DFT results

[DFT-r2SCAN] K2SbF5 (space group Cmcm): energy above the ground-state hull = 0.0 meV/atom, cohesive energy per atom = 3.91 eV per atom, theoretical density = 3.62 g/cc, formation energy E_f calculated with spin–orbit coupling (SOC) = -2.822 eV per atom